First-principles data

PET-OMAD-S (machine-learned potential) predicts that AlLaSeTe in P1, #1 ((2,2) superlattice) has a formation energy of -1.16 eV/atom.